formula, symmetry, system, method, lowest optical phonon at the zone centre (negative if imaginary) [cm⁻¹]
RuNiZn2, #123, using the FeNiZn2 cell parameters, HSE06, 114.9